formula	symmetry	functional	result
orthorhombic LuCuS2	Pnma	r2SCAN shifted to the HSE06 gap	onset of direct absorption at 1 per μm 3.05 eV; calculated onset above band gap 0.34 eV; onset of direct absorption at 10 per μm 3.45 eV; direct absorption at 589 nm 0.00 per μm; efficiency of an ideal solar cell 0.5 μm thick by direct absorption 3.6 %
AgHI2	Pccm	r2SCAN+rVV10	energy above hull 42 meV/atom; cohesive energy 2.20 eV/atom; density 5.03 g/cm³; formation energy with spin-orbit coupling -0.081 eV/atom
monoclinic V3Se2S2	C2/m	DFT-r2SCAN	bulk modulus 75 GPa
K4La3NpS8	R-3m	r2SCAN+rVV10	energy above hull 0.0 meV/atom; cohesive energy 5.01 eV/atom; density 3.92 g/cm³; formation energy with spin-orbit coupling -2.122 eV/atom